compound	symmetry	functional	conventional cell volume [Å³]	number of formula units Z	volume per atom [Å³]
silver mercury fluoride (AgHgF6)	P-1	r²SCAN	119.6	1	14.95